{"compound": "NaBaTa2O6", "space_group": "Fm-3m, #225", "method": "a learned potential, quasi-harmonic to first order, at constant pressure, on a structure that the potential relaxed and DFT didn't", "molar heat capacity C_p at 300 K using a machine-learning force field [J/(mol K)]": 203}
{"compound": "NbRuSb", "space_group": "F-43m, #216", "method": "PET-OMAD, quasi-harmonic to first order, at constant pressure, on a structure that the potential relaxed and DFT didn't", "molar heat capacity C_p at 300 K using a machine-learning force field [J/(mol K)]": 71.4}
{"compound": "Ca2MgRh5Si2", "space_group": "P4/mbm, #127", "method": "a learned potential, quasi-harmonic to first order, at constant pressure, on a structure that the potential relaxed and DFT didn't", "molar heat capacity C_p at 300 K using a machine-learning force field [J/(mol K)]": 229}
{"compound": "Zr8MoTc", "space_group": "P4/m, #83", "method": "PET-OMAD, quasi-harmonic to first order, at constant pressure (on a structure that the potential relaxed and DFT didn't)", "molar heat capacity C_p at 300 K using a machine-learning force field [J/(mol K)]": 242}
{"compound": "Cs2LiScBr6", "space_group": "Fm-3m, #225", "method": "PET-OMAD, quasi-harmonic to first order, at constant pressure (on a structure that the potential relaxed and DFT didn't)", "molar heat capacity C_p at 300 K using a machine-learning force field [J/(mol K)]": 260}
{"compound": "Mg2Pd5ZnB2", "space_group": "P4/mbm, #127", "method": "a learned potential, quasi-harmonic to first order, at constant pressure, on a structure that the potential relaxed and DFT didn't", "molar heat capacity C_p at 300 K using a machine-learning force field [J/(mol K)]": 229}
{"compound": "MoSbO5F", "space_group": "Cc, #9", "method": "PET-OMAD, quasi-harmonic to first order, at constant pressure (on a structure that the potential relaxed and DFT didn't)", "molar heat capacity C_p at 300 K using a machine-learning force field [J/(mol K)]": 149.6}
{"compound": "M′-SmTaO4", "method": "a learned potential, quasi-harmonic to first order, at constant pressure, on a structure that the potential relaxed and DFT didn't", "molar heat capacity C_p at 300 K using a machine-learning force field [J/(mol K)]": 115.8}
{"compound": "ordered CaAgSb0.5As0.5", "space_group": "P3m1, #156", "method": "a learned potential, quasi-harmonic to first order, at constant pressure, on a structure that the potential relaxed and DFT didn't", "molar heat capacity C_p at 300 K using a machine-learning force field [J/(mol K)]": 76.2}
{"compound": "Ba4Pd3", "space_group": "I-43d, #220", "method": "a learned potential, quasi-harmonic to first order, at constant pressure, on a structure that the potential relaxed and DFT didn't", "molar heat capacity C_p at 300 K using a machine-learning force field [J/(mol K)]": 177.1}
{"compound": "LiScNi2H6", "space_group": "Fm-3m", "method": "PET-OMat, quasi-harmonic to first order, at constant pressure (on a structure that the potential relaxed and DFT didn't)", "molar heat capacity C_p at 300 K using a machine-learning force field [J/(mol K)]": 145}
{"compound": "TbNi2Sn", "space_group": "P63/mmc, #194", "method": "a learned potential, quasi-harmonic to first order, at constant pressure, on a structure that the potential relaxed and DFT didn't", "molar heat capacity C_p at 300 K using a machine-learning force field [J/(mol K)]": 97.6}
{"compound": "LiCo2CrO4", "space_group": "Cmmm, #65", "method": "a learned potential, quasi-harmonic to first order, at constant pressure, on a structure that the potential relaxed and DFT didn't", "molar heat capacity C_p at 300 K using a machine-learning force field [J/(mol K)]": 160.8}
{"compound": "Zr5NiSb3", "space_group": "P63/mcm, #193", "method": "a learned potential, quasi-harmonic to first order, at constant pressure, on a structure that the potential relaxed and DFT didn't", "molar heat capacity C_p at 300 K using a machine-learning force field [J/(mol K)]": 216.9}
{"compound": "MnCrO4", "space_group": "Cmmm", "method": "PET-OMat, quasi-harmonic to first order, at constant pressure, on a structure that the potential relaxed and DFT didn't", "molar heat capacity C_p at 300 K using a machine-learning force field [J/(mol K)]": 114.0}
{"compound": "Sm2ZnGe2", "space_group": "P4/mbm, #127", "method": "a learned potential, quasi-harmonic to first order, at constant pressure, on a structure that the potential relaxed and DFT didn't", "molar heat capacity C_p at 300 K using a machine-learning force field [J/(mol K)]": 124.5}